Nd₂Co₂SiC (space group Immm) was studied in r²SCAN, where its net moment without 4f moments equals 0.00 μB per formula unit.

Within r2SCAN+U, TbNiNpO₆ (space group P3̄1c) is found to have a net moment without 4f moments of 0.00 μB per formula unit.

Within r2SCAN+rVV10, Rb4Pr3NpS8 (space group R-3m) is found to have a net moment without 4f moments of 4 μB per formula unit and a magnetisation without 4f moments of 0.099 T.

DyMnSi (space group Pnma) was studied in r²SCAN, where its net moment without 4f moments equals 0.00 μB per formula unit.

Ba2Nd2Co4O11 (space group P2/m) was studied in r2SCAN+U, where its net moment without 4f moments equals 0.00 μB per formula unit.

Within r²SCAN, DyFe₄Al₈ (space group I4/mmm) is found to have a net moment without 4f moments of 7.03 μB per formula unit, a magnetisation without 4f moments of 0.43 T and a spin polarisation at Fermi level percent without 4f moments of -45.

Within r2SCAN+U, NdDyCr₂O₈ (space group F222) is found to have a net moment without 4f moments of 2 μB per formula unit and a magnetisation without 4f moments of 0.14 T.

NdMnAsO (space group P4/nmm) was studied in r²SCAN, where its net moment without 4f moments equals 0.00 μB per formula unit.